dicobalt silicide (Co<sub>2</sub>Si) in P6<sub>3</sub>/mmc by r²SCAN -> volume of the unit cell (Z = 2) 62.04 Å³
pyrite-type PtSb2 in Pa-3 by GGA-PBE -> conventional cell volume 281.1 Å³, number of formula units Z 4, volume per atom 23.42 Å³